Calculations on gadolinium zirconium oxide (GdZrO₄) (space group C2/m) with PET-OMat, harmonic, on a structure that the potential relaxed and DFT didn't yield a ratio of the lowest phonon gap's upper edge to its lower (1 if there is no gap) by a learned potential of 1.28, a zero-point energy by a learned potential of 61.6 meV per atom and a vibrational entropy at 298 K by a learned potential of 124.8 J/(mol K).
With a learned potential, harmonic, on a structure that the potential relaxed and DFT didn't, we obtain for barium yttrium indium oxide (Ba₃YIn₂O₄) (space group P4̄2₁m) a ratio of the lowest phonon gap's upper edge to its lower (1 if there is no gap) by a learned potential of 1.08, a zero-point energy by a learned potential of 35.8 meV per atom and a vibrational entropy at 298 K by a learned potential of 351 J/(mol K).
With PET-MAD, harmonic, on a structure that the potential relaxed and DFT didn't, we obtain for CuAl₂SiTe₆ (space group C2) a ratio of the lowest phonon gap's upper edge to its lower (1 if there is no gap) by a learned potential of 1.48, a zero-point energy by a learned potential of 29.6 meV per atom and a vibrational entropy at 298 K by a learned potential of 386 J/(mol K).
Calculations on titanium tin fluoride (TiSnF₆) (space group P1) with a learned potential, harmonic, on a structure that the potential relaxed and DFT didn't yield a ratio of the lowest phonon gap's upper edge to its lower (1 if there is no gap) by a learned potential of 1.16, a zero-point energy by a learned potential of 50.7 meV per atom and a vibrational entropy at 298 K by a learned potential of 220.8 J/(mol K).
With PET-OMat, harmonic, on a structure that the potential relaxed and DFT didn't, we obtain for yttrium chromium germanide (Y₆CrGe) (space group Amm2) a ratio of the lowest phonon gap's upper edge to its lower (1 if there is no gap) by a learned potential of 1.04, a zero-point energy by a learned potential of 20.2 meV per atom and a vibrational entropy at 298 K by a learned potential of 345.6 J/(mol K).
With PET-MAD, harmonic, on a structure that the potential relaxed and DFT didn't, we obtain for Ca3NbO5 (space group P21/c) a ratio of the lowest phonon gap's upper edge to its lower (1 if there is no gap) by a learned potential of 1.06, a zero-point energy by a learned potential of 59.6 meV per atom and a vibrational entropy at 298 K by a learned potential of 174.6 J/(mol K).
Calculations on Na₄Cu₂TiSnO₈ (space group P1̄) with a learned potential, harmonic, on a structure that the potential relaxed and DFT didn't yield a ratio of the lowest phonon gap's upper edge to its lower (1 if there is no gap) by a learned potential of 1, a zero-point energy by a learned potential of 60.8 meV per atom and a vibrational entropy at 298 K by a learned potential of 310 J/(mol K).
When CaB2O4 (orthorhombic) is measured, the standard entropy is 105 J/(mol K) (298 K). With a learned potential, harmonic, on a structure that the potential relaxed and DFT didn't, we obtain for CaB₂O₄ (space group P6₃) a ratio of the lowest phonon gap's upper edge to its lower (1 if there is no gap) by a learned potential of 1.02, a zero-point energy by a learned potential of 112.5 meV per atom and a vibrational entropy at 298 K by a learned potential of 77.7 J/(mol K).
With a learned potential, harmonic, on a structure that the potential relaxed and DFT didn't, we obtain for SiNCl (space group Pca2₁) (element: N) a ratio of the lowest phonon gap's upper edge to its lower (1 if there is no gap) by a learned potential of 1.27, a zero-point energy by a learned potential of 88.1 meV per atom, a vibrational entropy at 298 K by a learned potential of 53.4 J/(mol K) and a mean frequency of N's vibrations by a learned potential of 697 cm⁻¹.
Calculations on Na₁₇Li₃H₂(CH₃)₂(CN₂)₈ (space group P1) with a learned potential, harmonic, on a structure that the potential relaxed and DFT didn't yield a ratio of the lowest phonon gap's upper edge to its lower (1 if there is no gap) by a learned potential of 1.03, a zero-point energy by a learned potential of 107.0 meV per atom and a vibrational entropy at 298 K by a learned potential of 1058 J/(mol K).
Calculations on ErHf₂Sn intermetallic (space group Cmcm) with a learned potential, harmonic, on a structure that the potential relaxed and DFT didn't yield a ratio of the lowest phonon gap's upper edge to its lower (1 if there is no gap) by a learned potential of 1, a zero-point energy by a learned potential of 20.9 meV per atom and a vibrational entropy at 298 K by a learned potential of 167.2 J/(mol K).
Calculations on strontium cobalt nitride (Sr₄CoN₃) (space group I4/mmm) with PET-OMat, harmonic, on a structure that the potential relaxed and DFT didn't yield a ratio of the lowest phonon gap's upper edge to its lower (1 if there is no gap) by a learned potential of 1.18, a zero-point energy by a learned potential of 39.9 meV per atom and a vibrational entropy at 298 K by a learned potential of 255.2 J/(mol K).
With PET-MAD, harmonic, on a structure that the potential relaxed and DFT didn't, we obtain for Cu₄(SO₄)Te (space group P4/n) a ratio of the lowest phonon gap's upper edge to its lower (1 if there is no gap) by a learned potential of 1.06, a zero-point energy by a learned potential of 61.2 meV per atom and a vibrational entropy at 298 K by a learned potential of 290 J/(mol K).
With PET-MAD, harmonic, on a structure that the potential relaxed and DFT didn't, we obtain for barium lanthanum oxide (BaLaO₂) (space group R3̄m) a ratio of the lowest phonon gap's upper edge to its lower (1 if there is no gap) by a learned potential of 1, a zero-point energy by a learned potential of 32.9 meV per atom and a vibrational entropy at 298 K by a learned potential of 130.0 J/(mol K).
With PET-OMat, harmonic, on a structure that the potential relaxed and DFT didn't, we obtain for bismuth cobalt gallium oxide (BiCo₂GaO₅) (space group Pca2₁) a ratio of the lowest phonon gap's upper edge to its lower (1 if there is no gap) by a learned potential of 1.01, a zero-point energy by a learned potential of 55.5 meV per atom and a vibrational entropy at 298 K by a learned potential of 217.8 J/(mol K).
Calculations on Ba3O2(O2) (space group C2/m) with PET-MAD, harmonic, on a structure that the potential relaxed and DFT didn't yield a ratio of the lowest phonon gap's upper edge to its lower (1 if there is no gap) by a learned potential of 2.42, a zero-point energy by a learned potential of 38.7 meV per atom and a vibrational entropy at 298 K by a learned potential of 233.8 J/(mol K).
Calculations on cobalt tin arsenide (Co₃Sn₃As₄) (space group C2/c) with PET-MAD, harmonic, on a structure that the potential relaxed and DFT didn't yield a ratio of the lowest phonon gap's upper edge to its lower (1 if there is no gap) by a learned potential of 1, a zero-point energy by a learned potential of 32.4 meV per atom and a vibrational entropy at 298 K by a learned potential of 325 J/(mol K).
Calculations on gallium silicide (GaSi₃) (space group P3̄) with PET-MAD, harmonic, on a structure that the potential relaxed and DFT didn't yield a ratio of the lowest phonon gap's upper edge to its lower (1 if there is no gap) by a learned potential of 1, a zero-point energy by a learned potential of 52.0 meV per atom and a vibrational entropy at 298 K by a learned potential of 100.4 J/(mol K).
Calculations on RbHS3 (space group P21) with a learned potential, harmonic, on a structure that the potential relaxed and DFT didn't yield a ratio of the lowest phonon gap's upper edge to its lower (1 if there is no gap) by a learned potential of 1.08, a zero-point energy by a learned potential of 72.3 meV per atom and a vibrational entropy at 298 K by a learned potential of 162.5 J/(mol K).
Calculations on platinum sulfide (Pt₃S₂) (space group Pmmm) with PET-MAD, harmonic, on a structure that the potential relaxed and DFT didn't yield a ratio of the lowest phonon gap's upper edge to its lower (1 if there is no gap) by a learned potential of 1.49, a zero-point energy by a learned potential of 40.5 meV per atom and a vibrational entropy at 298 K by a learned potential of 155.5 J/(mol K).
Calculations on ScMo (space group P4/nmm) with a learned potential, harmonic, on a structure that the potential relaxed and DFT didn't yield a ratio of the lowest phonon gap's upper edge to its lower (1 if there is no gap) by a learned potential of 1, a zero-point energy by a learned potential of 35.7 meV per atom and a vibrational entropy at 298 K by a learned potential of 58.0 J/(mol K).
Calculations on BaGe2O4 (space group P21/c) with PET-MAD, harmonic, on a structure that the potential relaxed and DFT didn't yield a ratio of the lowest phonon gap's upper edge to its lower (1 if there is no gap) by a learned potential of 1.07, a zero-point energy by a learned potential of 61.1 meV per atom and a vibrational entropy at 298 K by a learned potential of 169.4 J/(mol K).
Calculations on Ba₂LaAu₂Zn intermetallic (space group P4/mmm) with a learned potential, harmonic, on a structure that the potential relaxed and DFT didn't yield a ratio of the lowest phonon gap's upper edge to its lower (1 if there is no gap) by a learned potential of 1, a zero-point energy by a learned potential of 13.2 meV per atom and a vibrational entropy at 298 K by a learned potential of 321.6 J/(mol K).
With PET-OMat, harmonic, on a structure that the potential relaxed and DFT didn't, we obtain for tantalum manganese silicide (TaMnSi₂) (space group Cmmm) a ratio of the lowest phonon gap's upper edge to its lower (1 if there is no gap) by a learned potential of 1, a zero-point energy by a learned potential of 47.4 meV per atom and a vibrational entropy at 298 K by a learned potential of 98.4 J/(mol K).
Calculations on Sr₅P₂O₂ (space group Pbam) with PET-MAD, harmonic, on a structure that the potential relaxed and DFT didn't yield a ratio of the lowest phonon gap's upper edge to its lower (1 if there is no gap) by a learned potential of 1.17, a zero-point energy by a learned potential of 33.6 meV per atom and a vibrational entropy at 298 K by a learned potential of 306.0 J/(mol K).
Calculations on calcium manganese titanium nitride (CaMnTiN₃) (space group Cmcm) with PET-OMat, harmonic, on a structure that the potential relaxed and DFT didn't yield a ratio of the lowest phonon gap's upper edge to its lower (1 if there is no gap) by a learned potential of 1, a zero-point energy by a learned potential of 61.8 meV per atom and a vibrational entropy at 298 K by a learned potential of 120.6 J/(mol K).
Calculations on hafnium zirconium carbide (Hf₃ZrC₄) (space group Pm3̄m) (element: Hf) with a learned potential, harmonic, on a structure that the potential relaxed and DFT didn't yield a ratio of the lowest phonon gap's upper edge to its lower (1 if there is no gap) by a learned potential of 1.45, a zero-point energy by a learned potential of 69.0 meV per atom, a vibrational entropy at 298 K by a learned potential of 150.4 J/(mol K), a mean frequency of Hf's vibrations by a learned potential of 160 cm⁻¹ and a root-mean-square displacement of Hf along one axis at 298 K by a learned potential of 0.046 Å.
Calculations on WMo3N6 (space group P63/mcm) with PET-MAD, harmonic, on a structure that the potential relaxed and DFT didn't yield a ratio of the lowest phonon gap's upper edge to its lower (1 if there is no gap) by a learned potential of 1.26, a zero-point energy by a learned potential of 76.5 meV per atom and a vibrational entropy at 298 K by a learned potential of 157 J/(mol K).
Calculations on LiBeAs (space group P4/nmm) with a learned potential, harmonic, on a structure that the potential relaxed and DFT didn't yield a ratio of the lowest phonon gap's upper edge to its lower (1 if there is no gap) by a learned potential of 1.05, a zero-point energy by a learned potential of 53.4 meV per atom and a vibrational entropy at 298 K by a learned potential of 66.6 J/(mol K).
Calculations on NaLi7Be4F16 (space group P2/m) (element: Li) with a learned potential, harmonic, on a structure that the potential relaxed and DFT didn't yield a ratio of the lowest phonon gap's upper edge to its lower (1 if there is no gap) by a learned potential of 1.14, a zero-point energy by a learned potential of 70.8 meV per atom, a vibrational entropy at 298 K by a learned potential of 515 J/(mol K), a mean frequency of Li's vibrations by a learned potential of 355 cm⁻¹ and a root-mean-square displacement of Li along one axis at 298 K by a learned potential of 0.139 Å.
With a learned potential, harmonic, on a structure that the potential relaxed and DFT didn't, we obtain for zinc beryllium oxide (ZnBeO₂) (space group Pna2₁) a ratio of the lowest phonon gap's upper edge to its lower (1 if there is no gap) by a learned potential of 1.42, a zero-point energy by a learned potential of 88.3 meV per atom and a vibrational entropy at 298 K by a learned potential of 54.4 J/(mol K).
With PET-OMat, harmonic, on a structure that the potential relaxed and DFT didn't, we obtain for copper hafnium oxide (Cu₂HfO₄) (space group I4₁/a) a ratio of the lowest phonon gap's upper edge to its lower (1 if there is no gap) by a learned potential of 1.27, a zero-point energy by a learned potential of 59.8 meV per atom and a vibrational entropy at 298 K by a learned potential of 145.6 J/(mol K).